DFT results

tetragonal TaScO4 in No. 113 was studied in an optimally tuned hybrid with spin-orbit coupling, where its computed band gap equals 5.33 eV. Within r²SCAN, hexagonal SnGa4Zn in No. 191 is found to have a states at Fermi level with spin-orbit coupling of 0.42 per eV per atom. monoclinic Zn4SSeTe2 in No. 8 (+1.5% [010] uniaxial strain) was studied in PET-OMat-S (machine-learned potential), where its energy relative to the unstrained cell equals 1.099 meV/atom and its uniaxial stress, positive in tension equals 0.923 GPa. Within r²SCAN, LaTiN2 in Pmmn is found to have a net magnetic moment of 0.00 μB per atom.